First-principles data

According to r²SCAN, Y3Sc3Ni (C2/m) has a calculated band gap of 0.00 eV. According to r²SCAN, La3Si4 (Cmcm) has a nearest neighbours (Si–Si) of 2.45 Å and a nearest neighbours (La–Si) of 3.09 Å. According to HSE, Cd3HgSeTe3 (R3m) has a calculated smallest direct gap of 0.848 eV. At the LDA level, AgNCO (Cmcm) (remark: doubtful: it relaxed to a cell whose proportions differ from the given one's by over 8%; without LO-TO splitting) shows a highest zone-center phonon frequency of 2179 cm⁻¹. At the r²SCAN level, Cu4Au3Al (P4/mmm) shows a resistivity times mean free path along worst axis of 13.6 ×10⁻¹⁶ Ω m². At the HSE level, CsKCd2As2 (P-3m1) shows a calculated band gap of 0.49 eV. According to r²SCAN, Mg4Rh3Cu (I4/mmm) has a plasma frequency of 5.35 eV, a rms Fermi velocity of 7.41 ×10⁵ m/s, a resistivity times mean free path of 13.7 ×10⁻¹⁶ Ω m², a lowest plasma frequency of 4.99 eV, a highest plasma frequency of 5.52 eV and a resistivity times mean free path along best axis of 12.7 ×10⁻¹⁶ Ω m². According to r2SCAN + SOC, ScF3 (R-3c) has a valence spin splitting of 0.00 meV, a valence spin splitting coefficient α of 0.00 eV Å, a conduction spin splitting of 0.00 meV and a conduction spin splitting coefficient α of 0.00 eV Å. At the r²SCAN level, CoRh2Pt5 (Fmmm) shows a shear modulus of 101 GPa, a Young's modulus of 266 GPa, a Poisson ratio of 0.32, a density of 17.6 g/cm³, a hydrostatic bulk modulus of 240 GPa and a universal anisotropy index of 0.51. At the HISS level, Pd2CoSn (F-43m) shows a density of states within about 0.2 eV of the Fermi level of 0.291 states/eV per atom, a spin polarisation near the Fermi level of -4.74 % and a largest spin moment on one atom of 1.982 μB. At the r²SCAN level, Rb2PuAs2O6 (C2/m) shows a sizes of spin moments (with spin-orbit coupling, Pu) of 3.40 μB and a net spin moment (with spin-orbit coupling) of 3.85 μB per formula unit. According to r²SCAN, a (210)-oriented ullmannite-type BiIrSe surface has a surface energy of 0.97 J/m². According to RPBE, a (100)-oriented Ni2Mo3Se4 surface (P-1) has an adsorption energy of O by RPBE of 0.88 eV, an adsorption energy of CO by RPBE of -1.04 eV and an adsorption energy of O less that of CO by RPBE of 1.92 eV. According to the study of a defect (r2SCAN, along one configuration coordinate), a W-for-vanadium substitution (W_V) in magnesium metavanadate (MgV2O6) (C2/m) has a width of the defect's emission band at half its height, at 300 K of 0.68 eV and a defect's Huang-Rhys factor of 11.0. According to r²SCAN, the (100) surface of Zr2ZnAs (P21/m) has a surface energy of 1.27 J/m². According to r2SCAN+rVV10, Li3Sm2DyTe6 (C2/m) has a mean electron effective mass of 0.39 electron masses. According to r²SCAN, Fe4SnP12 (Im-3) has a field gradient Vzz (Fe) of 6.39 ×10²¹ V/m², a field gradient's asymmetry (Fe) of 0.00, a field gradient Vzz (Sn) of 0.00 ×10²¹ V/m², a field gradient Vzz (P) of -5.59 ×10²¹ V/m² and a field gradient's asymmetry (P) of 0.72. At the r²SCAN level, FeCoPd4 (C2/m) shows a magnetisation of 0.91 T and a spin polarisation at Fermi level of -48 %. According to r2SCAN + SOC, valence-band holes in bismuth(III) telluride (Bi2Te3) (Fmm2) (remark: The undoped crystal's own electrons and holes change the coefficient by 10 μV/K or more up to 10¹⁹ per cm³ at 300 K, up to 10²⁰ at 600 K and up to 10²⁰ at 900 K, and the second set's often at heavier doping and lower temperature too. Those values, of which some even have their sign reversed, hang on the gap, and on giving electrons and holes the same relaxation time. r2SCAN usually makes a gap too narrow. HSE06 gives these bands a gap of 0.17 eV) has a Seebeck coefficient at 900 K (doping 1e+18 per cm³) of -35 μV/K, a Seebeck coefficient at 900 K (doping 1e+20 per cm³) of 150 μV/K and a Seebeck coefficient at 900 K (doping 1e+21 per cm³) of 138 μV/K. According to r²SCAN, lanthanum oxyorthosilicate (La2SiO5) (C2/c) has an electrons per atom (filled shells, O 2p) of 4.9 and a band centre from the valence band top (filled shells, O 2p) of -1.73 eV. According to r²SCAN, TaZn2In (P4/mmm) has a states at the Fermi level per eV per atom of its element (Ta 5d) of 0.58, a states at the Fermi level per eV per atom of its element (Zn 3d) of 0.009, a states at the Fermi level per eV per atom of its element (In 5s) of 0.005 and a states at the Fermi level per eV per atom of its element (In 5p) of 0.14. According to r²SCAN, Y2CSb (P63/mmc) has a unscreened plasma energy of free electrons of 4.42 eV, a least unscreened plasma energy over polarisations of 0.80 eV, a lowest plasmon of 15.54 eV, a sunlight absorbed by an opaque piece of 47 % and a width of hyperbolic range of 0.71 eV. According to r2SCAN+rVV10, ordered Mg0.2Cd0.8S (I-4) (T = 300 K) has a cubic forces at classical thermal displacements percent of harmonic of 23, a four phonon percent of heat carrying phonons scattering of 22 and a tunnelling percent of conductivity of 1. At the r²SCAN level, Sc2Ni3Al5 (Cmc21) shows an absorption of a small sphere in water (400 to 700 nm) of 17 μm²/μm³ and an absorption of a small sphere in water (700 to 1350 nm) of 5.9 μm²/μm³.